First-principles data

With DFT-r2SCAN, we obtain for silver ruthenium fluoride (Ag2RuF6) (C2/m, No. 12) a Bader volume averaged over Ag sites of 18.6 Å3, a Bader volume averaged over Ru sites of 10.7 Å3 and a Bader volume averaged over F sites of 14.1 Å3.
With DFT-r2SCAN, we obtain for La$_4$Ge$_3$Si (Pmm2) a Bader volume averaged over La sites of 25.7 Å3, a Bader volume averaged over Ge sites of 27.9 Å3 and a Bader volume averaged over Si sites of 27.4 Å3.
Calculations on Pt$_3$Ge (C2/m) with DFT-r2SCAN yield a Bader volume averaged over Pt sites of 16.8 Å3 and a Bader volume averaged over Ge sites of 11.1 Å3.
Calculations on CaLaMg$_4$Ir$_2$ (Amm2) with DFT-r2SCAN yield a Bader volume averaged over Ca sites of 15.3 Å3, a Bader volume averaged over La sites of 25.9 Å3, a Bader volume averaged over Mg sites of 11.2 Å3 and a Bader volume averaged over Ir sites of 47.3 Å3.
Calculations on Ce$_5$AmN$_6$ (C2/m) with DFT-r2SCAN yield a Bader volume averaged over Ce sites of 17.9 Å3, a Bader volume averaged over Am sites of 19.4 Å3 and a Bader volume averaged over N sites of 14.4 Å3.
With r²SCAN+U, we obtain for Ba$_2$Cu$_3$RhF$_{12}$ (R-3m) a Bader volume averaged over Ba sites of 23.6 Å3, a Bader volume averaged over Cu sites of 13.1 Å3, a Bader volume averaged over Rh sites of 11.8 Å3 and a Bader volume averaged over F sites of 13.6 Å3.
With DFT-r2SCAN, we obtain for YAlGeO$_5$ (Pbam) a Bader volume averaged over Y sites of 12.0 Å3, a Bader volume averaged over Al sites of 3.1 Å3, a Bader volume averaged over Ge sites of 7.1 Å3 and a Bader volume averaged over O sites of 12.5 Å3.
Calculations on Zr$_3$TaC$_2$N$_2$ (R-3m) with DFT-r2SCAN yield a Bader volume averaged over Zr sites of 11.3 Å3, a Bader volume averaged over Ta sites of 11.2 Å3, a Bader volume averaged over C sites of 12.8 Å3 and a Bader volume averaged over N sites of 12.8 Å3.